Formula	Symmetry	System	Functional	Remark	Result
glassy TaO (atomic ratio Ta:O = 28.6:71.4)	-	As-on-Ta substitution (As_Ta), averaged over sites	r²SCAN	the same calculation in HSE06 failed its lab check; a learned potential made the glass	(+/0) level relative to the valence band maximum 0.30 eV; (0/−) level relative to the valence band maximum 2.84 eV; (−/2−) level relative to the valence band maximum 1.43 eV; (0/2−) level relative to the valence band maximum 2.13 eV
Ba3Sr3As4P2	P-62m	at 300 K	r²SCAN+rVV10	-	ω at 50% κph accumulation 45 cm⁻¹; ω at 90% κph accumulation 100 cm⁻¹
Y3Co2Si7	Amm2	-	r²SCAN	-	real part of the dielectric constant at a wavelength of 633 nm 7.7; imaginary dielectric function ε2(633 nm) 23
tetragonal NbBO4(100) on top of cubic Rb2Se(111)	-	-	r²SCAN+rVV10 with HSE06 band edges	-	VBO (NbBO4 relative to Rb2Se) -3.44 eV; CBO (NbBO4 relative to Rb2Se) -1.77 eV
1T-TaSe2–monolayer WSi2N4 interface	-	-	r²SCAN+rVV10	-	work of adhesion W_adh for rigid separation 0.307 J m⁻²; interfacial separation d_int 3.347 Å; contact work function 4.824 eV
Ag2CdGeTe2Se2	C2	(001) surface, ending in half a plane of Cd over Te, from the bulk band edges	r²SCAN+rVV10	-	surface electron affinity (EA) 4.91 eV
cubic MnZrF6	-	-	AM05	-	lowest zone-center optical phonon frequency (negative if imaginary) 33.96 cm⁻¹
Cs3AlF6	R-3	-	HSE	-	calculated band gap 8.57 eV
TiGeTe4	Cmc21	-	r²SCAN+rVV10 shifted to the HSE06 gap	-	static index of refraction (electronic only) 3.97; ion-clamped dielectric constant 15.7; RI at 589 nm 4.38; static electronic birefringence 0.655; birefringence at 589 nm 1.194; threshold energy for direct absorption of 1 per micrometer 0.99 eV
La4Cu3MoO12	P21/m	-	r²SCAN	-	heat of formation -2.57 eV atom⁻¹
Sc5Se6	C2/m	-	r²SCAN	-	shear modulus of elasticity 48 GPa; Young's modulus E 118 GPa
Ca2In3Ga	P3m1	-	r²SCAN	-	imaginary dielectric function ε2 (interband only) at 0.5 eV 9.0; imaginary dielectric function ε2 (interband only) at 0.75 eV 8.7; imaginary dielectric function ε2 (interband only) at 1 eV 9.2; imaginary dielectric function ε2 (interband only) at 1.25 eV 18; imaginary dielectric function ε2 (interband only) at 1.5 eV 24; imaginary dielectric function ε2 (interband only) at 2 eV 59
AlIrCl6	C2	-	HSE	-	calculated band gap 3.75 eV
Na3B3O5(OH)2	Pnma	-	r²SCAN	-	shear modulus of elasticity 23.3 GPa; Young's modulus E 61.3 GPa; transverse contraction ratio 0.32; density ρ 2.38 g/cm3; bulk modulus of elasticity 53.8 GPa; AU 2.1
Ti2NbAuC	P4/mmm	-	r²SCAN	-	L* 79; a* (CIELAB colour) -3; b* value 3; CIELAB chroma 4
Al2SiTe	I-42d	Ce-on-Al substitution (Ce_Al)	r²SCAN+rVV10 with HSE06 band edges	-	(2+/+) level relative to the valence band maximum 0.22 eV; (2+/+) level's depth below the conduction band minimum 1.36 eV; (+/0) level relative to the valence band maximum 0.56 eV; (+/0) level's depth below the conduction band minimum 1.02 eV